## tetragonal F1 Fe1 O1 (space group No. 84)
r²SCAN+U shifted to the HSE06 gap results
direct absorption edge (α = 1 μm⁻¹): 3.89 eV
computed onset energy in excess of the band gap E_g: 0.10 eV
direct absorption edge (α = 10 μm⁻¹): 4.02 eV
α at 589 nm (direct transitions only): 0.00 per μm
theoretical maximum power conversion efficiency of a 0.5 μm thick solar cell from direct absorption: 0.1 %

## Cu2C3N3H5I2 (space group P-1)
r²SCAN+rVV10 shifted to the HSE06 gap results
direct absorption edge (α = 1 μm⁻¹): 3.37 eV
computed onset energy in excess of the band gap E_g: 0.06 eV
direct absorption edge (α = 10 μm⁻¹): 4.36 eV
α at 589 nm (direct transitions only): 0.00 per μm
theoretical maximum power conversion efficiency of a 0.5 μm thick solar cell from direct absorption: 1.8 %

## monoclinic potassium thallium lanthanum fluoride (K2TlLaF8) (space group No. 10)
r²SCAN shifted to the HSE06 gap results
direct absorption edge (α = 1 μm⁻¹): 5.25 eV
computed onset energy in excess of the band gap E_g: 0.23 eV
direct absorption edge (α = 10 μm⁻¹): 5.59 eV
α at 589 nm (direct transitions only): 0.00 per μm
theoretical maximum power conversion efficiency of a 0.5 μm thick solar cell from direct absorption: 0.0 %

## rhombohedral sodium silver zinc fluoride (Na3Ag3ZnF8) (space group No. 166)
r²SCAN shifted to the HSE06 gap results
direct absorption edge (α = 1 μm⁻¹): 4.43 eV
computed onset energy in excess of the band gap E_g: 0.68 eV
direct absorption edge (α = 10 μm⁻¹): 6.53 eV
α at 589 nm (direct transitions only): 0.00 per μm
theoretical maximum power conversion efficiency of a 0.5 μm thick solar cell from direct absorption: 0.0 %

## CsTl5Br6 (space group C2/m)
r²SCAN+rVV10 shifted to the HSE06 gap results
direct absorption edge (α = 1 μm⁻¹): 3.40 eV
computed onset energy in excess of the band gap E_g: 0.09 eV
direct absorption edge (α = 10 μm⁻¹): 4.01 eV
α at 589 nm (direct transitions only): 0.00 per μm
theoretical maximum power conversion efficiency of a 0.5 μm thick solar cell from direct absorption: 1.7 %

## monoclinic Ce1 K1 Se4 Si1 (space group No. 4)
r²SCAN+rVV10 shifted to the HSE06 gap results
direct absorption edge (α = 1 μm⁻¹): 3.09 eV
computed onset energy in excess of the band gap E_g: 0.14 eV
direct absorption edge (α = 10 μm⁻¹): 4.97 eV
α at 589 nm (direct transitions only): 0.00 per μm
theoretical maximum power conversion efficiency of a 0.5 μm thick solar cell from direct absorption: 1.5 %

## triclinic C11H5F4NO (space group No. 2)
r²SCAN+rVV10 shifted to the HSE06 gap results
direct absorption edge (α = 1 μm⁻¹): 3.47 eV
computed onset energy in excess of the band gap E_g: 0.02 eV
direct absorption edge (α = 10 μm⁻¹): 3.52 eV
α at 589 nm (direct transitions only): 0.00 per μm
theoretical maximum power conversion efficiency of a 0.5 μm thick solar cell from direct absorption: 1.4 %

## rhombohedral As1 Ga1 O3 (space group No. 160)
r²SCAN shifted to the HSE06 gap results
direct absorption edge (α = 1 μm⁻¹): 5.57 eV
computed onset energy in excess of the band gap E_g: 1.14 eV
direct absorption edge (α = 10 μm⁻¹): 6.30 eV
α at 589 nm (direct transitions only): 0.00 per μm
theoretical maximum power conversion efficiency of a 0.5 μm thick solar cell from direct absorption: 0.0 %

## YVO4 (space group P4/nbm)
r²SCAN shifted to the HSE06 gap results
direct absorption edge (α = 1 μm⁻¹): 4.10 eV
computed onset energy in excess of the band gap E_g: 0.34 eV
direct absorption edge (α = 10 μm⁻¹): 4.57 eV
α at 589 nm (direct transitions only): 0.00 per μm
theoretical maximum power conversion efficiency of a 0.5 μm thick solar cell from direct absorption: 0.0 %

## monoclinic cesium manganese iodide (Cs2MnI4) (space group No. 11)
r²SCAN+U+rVV10 shifted to the HSE06 gap results
direct absorption edge (α = 1 μm⁻¹): 4.49 eV
computed onset energy in excess of the band gap E_g: 0.08 eV
direct absorption edge (α = 10 μm⁻¹): 4.97 eV
α at 589 nm (direct transitions only): 0.00 per μm
theoretical maximum power conversion efficiency of a 0.5 μm thick solar cell from direct absorption: 0.0 %

## monoclinic lead protactinium chloride (PbPaCl6) (space group No. 12)
r²SCAN+rVV10 shifted to the HSE06 gap results
direct absorption edge (α = 1 μm⁻¹): 4.53 eV
computed onset energy in excess of the band gap E_g: 1.45 eV
direct absorption edge (α = 10 μm⁻¹): 6.40 eV
α at 589 nm (direct transitions only): 0.00 per μm
theoretical maximum power conversion efficiency of a 0.5 μm thick solar cell from direct absorption: 0.6 %

## rhombohedral O8 Rb1 S2 V1 (space group No. 148)
r²SCAN+U shifted to the HSE06 gap results
direct absorption edge (α = 1 μm⁻¹): 3.51 eV
computed onset energy in excess of the band gap E_g: 0.19 eV
direct absorption edge (α = 10 μm⁻¹): 5.06 eV
α at 589 nm (direct transitions only): 0.00 per μm
theoretical maximum power conversion efficiency of a 0.5 μm thick solar cell from direct absorption: 0.8 %